When GaAl2N3 (space group Cm) is calculated with DFT-r2SCAN, the upper limit of the energy barrier to polarisation reversal is 422 meV/atom, the polar double-well depth (upper bound) is 294 meV/atom, the ideal polarisation reversal field (upper limit) is 167 MV/cm and the nonpolar reference energy per atom above the polar state is 294 meV/atom.
We ran DFT-r2SCAN on MgO (space group P63mc) and found that its dE_g/dP is 45.5 meV/GPa, its calculated change in band gap per unit volumetric strain is -5.72 eV, its calculated volume deformation potential of the minimum direct band gap is -5.72 eV and its bulk modulus is 126 GPa. Experimentally, MgO (periclase, Fm-3m) has a bulk modulus of 160 GPa (single crystal, 298 K, adiabatic).